{"formula": "hexagonal KLaPo2", "sg": "P63/mmc", "xc": "r2SCAN", "lowest zone-centre optic mode frequency (negative when imaginary) [cm^-1]": 21.05}
{"formula": "tetragonal Au3AsTe4", "sg": "I-42m", "case": "under biaxial strain of +2.25% in the (001) plane, other dimensions fixed", "xc": "PET-OMAD-S (machine-learned potential)", "lowest zone-centre optic mode frequency (negative when imaginary) [cm^-1]": 10.32}
{"formula": "YbCo2", "sg": "Fd-3m", "xc": "HSE06", "lowest zone-centre optic mode frequency (negative when imaginary) [cm^-1]": 85.74}
{"formula": "VFeF6", "sg": "R-3", "case": "+1% biaxial strain in the (0001) plane", "xc": "PBEsol", "lowest zone-centre optic mode frequency (negative when imaginary) [cm^-1]": 27.22}
{"formula": "rhombohedral CuGePTe", "sg": "R3m", "xc": "HSE06", "lowest zone-centre optic mode frequency (negative when imaginary) [cm^-1]": 52.57}
{"formula": "orthorhombic CsRbSbF5", "sg": "Amm2", "case": "-1.6% biaxial strain parallel to (100)", "xc": "r2SCAN", "lowest zone-centre optic mode frequency (negative when imaginary) [cm^-1]": 29.88, "orientationally averaged electronic relative permittivity ε_r,∞": 2.386, "static refractive index n(0) averaged over directions": 1.544}
{"formula": "BaCa3Se4", "sg": "P63/mmc", "xc": "PBEsol", "lowest zone-centre optic mode frequency (negative when imaginary) [cm^-1]": 32.61, "orientationally averaged electronic relative permittivity ε_r,∞": 5.843, "static refractive index n(0) averaged over directions": 2.417, "double refraction (n_e − n_o)": 0.071}
{"formula": "MgZn2WO6", "sg": "R3", "xc": "HSE06", "lowest zone-centre optic mode frequency (negative when imaginary) [cm^-1]": 66.66}
{"formula": "orthorhombic LaAuO3", "sg": "Ama2", "xc": "PBEsol", "lowest zone-centre optic mode frequency (negative when imaginary) [cm^-1]": 92.56, "orientationally averaged electronic relative permittivity ε_r,∞": 5.735, "static refractive index n(0) averaged over directions": 2.395}
{"formula": "NaTlCdTe2", "sg": "C2/m", "xc": "PBEsol", "lowest zone-centre optic mode frequency (negative when imaginary) [cm^-1]": 21.78}
{"formula": "tetragonal YMn2Si2", "sg": "I4/mmm", "xc": "r2SCAN", "remark": "doubtful", "lowest zone-centre optic mode frequency (negative when imaginary) [cm^-1]": 175.2}
{"formula": "trigonal Ni2CuAl3", "sg": "P3m1", "xc": "PBEsol", "lowest zone-centre optic mode frequency (negative when imaginary) [cm^-1]": 70.89}
{"formula": "rhombohedral Hg2Cu3S5", "sg": "R3m", "xc": "r2SCAN", "lowest zone-centre optic mode frequency (negative when imaginary) [cm^-1]": 21.60}
{"formula": "monoclinic In3AlNP3", "sg": "Cm", "xc": "PBEsol", "lowest zone-centre optic mode frequency (negative when imaginary) [cm^-1]": 53.30}
{"formula": "monoclinic InGaP2O8", "sg": "C2", "xc": "r2SCAN", "lowest zone-centre optic mode frequency (negative when imaginary) [cm^-1]": 64.97}
{"formula": "cubic Ru2Si", "sg": "Fm-3m", "xc": "PBEsol", "lowest zone-centre optic mode frequency (negative when imaginary) [cm^-1]": 190.6}